DFT results

CoPtNiAl in Cm, #8, Sn atom occupying an Al lattice site, 1 of 9 replaced
functional: PBEsol
energy of substitution: 1.70 eV

MnRh6Ga in Pmmm, In substituting for Ga, 1 in 4
functional: mBEEF
remark: doubtful: it includes the strain energy of another functional's geometry
energy of substitution: 0.85 eV

MgScAu2Si2 in Amm2, Al substituting for Si, 1 in 8
functional: PBEsol
energy of substitution: 0.31 eV

PtNi3Ge2 in P4mm, Pb substituting for Ge (next to 5 Ni and 4 Pt), 1 in 8
functional: r2SCAN+SOC
remark: doubtful: it includes the strain energy of another functional's geometry
energy of substitution: 1.83 eV

Ta2VO6 in P42/mnm, Zr substituting for Ta, 1 in 8
functional: HSE06
remark: not the ground state; doubtful: it includes the strain energy of another functional's geometry
energy of substitution: -1.36 eV

InAl₂N₂P in Cm, #8, O atom occupying a N lattice site (site 3 of 4), 1 of 12 replaced
functional: r2SCAN+D3(BJ)
energy of substitution: -1.21 eV

BaPt₂Al₂ in Cmme, #67, Hg atom occupying an Al lattice site (4-fold site), 1 of 12 replaced
functional: mBEEF
remark: doubtful: it includes the strain energy of another functional's geometry
energy of substitution: 1.05 eV

ordered Ga₀.₆Al₀.₄As₀.₆Sb₀.₄ in Cm, #8, Si atom occupying an As lattice site (next to 1 Al and 3 Ga), 1 of 9 replaced
functional: HSE06
remark: doubtful: it includes the strain energy of another functional's geometry
energy of substitution: 1.81 eV

Cr₂GaC MAX phase, Pb atom occupying a Ga lattice site, 1 of 8 replaced
functional: LDA
remark: doubtful: it includes the strain energy of another functional's geometry
energy of substitution: 3.33 eV

Y₂Ni₄ZnAs₃ in C222, #21, Au atom occupying a Ni lattice site (site 2 of 3), 1 of 12 replaced
functional: MACE-MPA-0 (machine-learned potential)
energy of substitution: 0.93 eV

YNi₄Zn₈ in C2/m, #12, Pt atom occupying a Ni lattice site, 1 of 8 replaced
functional: r2SCAN
energy of substitution: -0.91 eV

Ba₄Zn₃Ge in Pmm2, #25, Al atom occupying a Ge lattice site, 1 of 4 replaced
functional: PBEsol
energy of substitution: 0.79 eV